First-principles data

r²SCAN gives Mg2GaSn3 in P4/mmm a volume of 23 Å³ per atom.